| crystal | method | remark | result |
|---|---|---|---|
| largely disordered Ru3Ba on amorphous hafnium oxide | r2SCAN with HSE06 band edges | a learned potential made the glass; doubtful | p-SBH 4.283 eV |
| crystalline NiPd on amorphous hafnium silicate, with 7 O/nm² at the interface | r2SCAN with HSE06 band edges | a learned potential made the glass; doubtful | p-SBH 2.636 eV |
| largely disordered Hf3Pt on amorphous zirconia, with 4.5 O/nm² at the interface | r2SCAN with HSE06 band edges | a learned potential made the glass; doubtful | p-SBH 4.278 eV |
| crystalline MoPt on amorphous hafnium silicate, with 4.5 O/nm² at the interface | r2SCAN with HSE06 band edges | a learned potential made the glass; doubtful | p-SBH 3.674 eV |
| Mo3Pb on amorphous alumina | r2SCAN with HSE06 band edges | a learned potential made the glass; doubtful | p-SBH 4.282 eV |
| amorphous Al0.7Ta0.3O1.8–4H-SiC interface | r2SCAN with hybrid band edges | a learned potential made the glass | hole barrier height 2.89 eV |